Calculated properties

formula, space group, case, theory, remark, result
manganese nickel germanide (MnNi₂Ge₃), Cmmm, -, r2SCAN, -, calculated band gap 0.00 eV
Mg4Ag5Au, C2/m, -, r2SCAN, -, absorption of a small sphere in water (400 to 700 nm) 16 μm²/μm³; absorption of a small sphere in water (700 to 1350 nm) 1.7 μm²/μm³
Mn-Fe compound MnFe, P3̄m1, -, r2SCAN, -, field gradient Vzz (Mn) 0.73 ×10²¹ V/m²; field gradient's asymmetry (Mn) 0.00; quadrupole coupling size (Mn) 5.83 MHz; highest NQR line (Mn) 1.75 MHz; field gradient Vzz (Fe) -0.91 ×10²¹ V/m²; field gradient's asymmetry (Fe) 0.00
MgPtO3, R3c, -, HSE06, -, electronic permittivity 6.72; refractive index 2.59; birefringence 0.103; reflectance below the gap 0.196; electronic polarisability 8.22 Å³ per formula unit
zinc-blende InP, F4̄3m, pair made of C replacing P and C replacing P (C_P–C_P), HSE06, at or just beyond a band edge in HSE06, transition level above valence band (+4/+2) -0.08 eV; transition level below conduction band (+4/+2) 1.43 eV
LaCuTeSe, P21/c, "(011) surface, ending in Cu over Te, from the bulk band edges", HSE06, -, surface electron affinity 3.72 eV
Ba2AgAu4Sb3, P-4m2, -, HSE06, -, volume 26.0 Å³/atom
Y-Rh-Sn compound Y₃Rh₂Sn₃, P6̄2m, -, r2SCAN, -, states at the Fermi level per eV per atom of its element (Y 4d) 0.53; states at the Fermi level per eV per atom of its element (Rh 4d) 0.41; states at the Fermi level per eV per atom of its element (Sn 5s) 0.049; states at the Fermi level per eV per atom of its element (Sn 5p) 0.44
C₂NZr₃, P3̄m1, -, PBEsol, -, phonon-limited resistivity at 300 K 11.6 μΩ cm
vanadium indium gallium carbide (V₄InGaC₂), P6̄m2, 3 + 3 superlattice, PBEsol, -, volume 12.3 Å³/atom
BaCaLa2Pt, P4/mmm, -, r2SCAN, -, colour CIELAB (L*) 79; colour CIELAB (a*) 1; colour CIELAB (b*) 3; colour CIELAB (C*) 3
francium sodium bromide (FrNaBr₂), P4/nmm, -, r2SCAN+rVV10 shifted to the HSE06 gap, -, refractive index at 589 nm (across c) 1.69; refractive index at 589 nm (along c) 1.70